Simulation summary

At the HSE06 level, hexagonal yttrium monoaluminate [P63/mmc] shows a unit-cell parameter a of 3.453 Å and a c of 11.333 Å. Measurements on it find a = 3.678, c = 10.52 Å (hexagonal). According to MS-PBEl, Mg8Ga2SnPb [I4/mmm] has a near-Fermi-level density of states (DOS, window half-width ≈ 0.4 eV) of 0.338 states/eV per atom and an excess enthalpy over a mechanical mixture of P4/mmm Mg4GaSn and P4/mmm Mg4GaPb of 0.238 meV atom⁻¹. According to r2SCAN, the (1 1 0) facet of AgBS2 [I-42d] (S-terminated, with AgB beneath) has an E_CBM − ESS (lowest unoccupied surface state) of 0.16 eV and a mean of the two principal surface stresses (tension positive) of 1.5 N/m. At the r2SCAN level, ScHfPd4 [C2/m] shows an ε″ (interband, 0.5 eV) of 59, an ε″ (interband, 0.75 eV) of 37, an ε″ (interband, 1 eV) of 27, an ε″ (interband, 1.25 eV) of 18, an ε″ (interband, 1.5 eV) of 11 and an ε″ (interband, 2 eV) of 9.7. According to r2SCAN+rVV10, C12H15NO4 [P-1] has an enthalpy of formation of -0.2 eV/atom. According to r2SCAN+U, MnSnF6 [R-3] has a F_vib including zero-point energy at 50 K of 50 meV atom⁻¹, a F_vib including zero-point energy at 100 K of 47 meV atom⁻¹, a F_vib including zero-point energy at 200 K of 34 meV atom⁻¹, a F_vib including zero-point energy at 298 K of 11 meV atom⁻¹, a F_vib including zero-point energy at 600 K of -97 meV atom⁻¹ and a F_vib including zero-point energy at 1000 K of -298 meV atom⁻¹. At the r2SCAN level, Dy3CuSiS7 [P63] (at 300 K) shows a lattice thermal conductivity along the a axis of 1.9 W/(m·K), a κph ∥ b of 1.9 W/(m·K) and a κL along c of 2.4 W/(m·K). According to DSH, a neutral Se(Pb) center (site 3 of 4) in ordered PbS0.75Se0.25 [Cmmm] (supercell of 32 atoms) has a calculated widest band gap in the vicinity of the Fermi level of 0.770 eV and a calculated highest occupied to lowest unoccupied eigenvalue gap of 0.770 eV. At the r2SCAN level, the (1 0 1) facet of Ba2Zn3In5 [Ibam] shows a work function Φ of 3.5 eV. According to r2SCAN, Ca2MgIr2 [Immm] has a site-averaged Ir spin moment (incl. induced contributions) of 0.26 μ_B. At the r2SCAN level, In2MoO5 [C2/c] shows a crystal density of 6.65 g cm⁻³, an energy relative to the most stable decomposition products of 124 meV atom⁻¹ and an atomization energy per atom of 4.90 eV/atom. According to LDA, HfNiSi [I4/mmm] has a near-Fermi-level density of states (DOS, window half-width ≈ 0.2 eV) of 0.631 states/eV per atom. According to r2SCAN, Sr2GaSi2 [C2/m] has an electric field gradient Vzz at Ga of 2.99 ×10²¹ V/m², a gallium electric field gradient (EFG) asymmetry parameter of 0.59, a Ga NQCC (absolute value) of 12.4 MHz and a highest ν_NQR(Ga) of 6.54 MHz. According to r2SCAN, CaTi4S8 [C2/m] has a magnetization of 0.004 T and a Fermi-level spin polarization of -1 %. At the HSE06+SOC level, hole carriers in Cu2CdGeTeS3 [Cm] shows a thermopower S with 1e+18 carriers/cm³ at 900 K of 712 μV/K, a thermopower S with 1e+19 carriers/cm³ at 900 K of 520 μV/K, a thermopower S with 1e+20 carriers/cm³ at 900 K of 326 μV/K and a thermopower S with 1e+21 carriers/cm³ at 900 K of 150 μV/K. According to r2SCAN, TlCu7Ga8O16 [P1] has an electronic contribution to the dielectric constant from r2SCAN of 4.99.